Calculated properties

PbGeSi6 [R3m] was studied in r2SCAN, where its unit cell volume (hexagonal axes, 24 atoms) equals 538.5 Å³.

Ba2CuO2Te [P4/mmm] was studied in rev-vdW-DF2, where its unit cell volume equals 136.2 Å³ and its number of atoms in the cell equals 6.

TiPtAl2 [Fm-3m] was studied in CHGNet 0.3.0 (machine-learned potential), where its unit cell volume equals 238.1 Å³ and its number of atoms in the cell equals 16.

AuZn5 [P-62m] was studied in r2SCAN, where its unit cell volume (6 atoms) equals 87.02 Å³ and its volume per atom equals 14.50 Å³.